Computed values

Slack's formula on r2SCAN's elastic constants predicts that BiHfO6Ta [Pna21] has a lattice thermal conductivity at 300 K by Slack's formula of 4.8 W/(m K).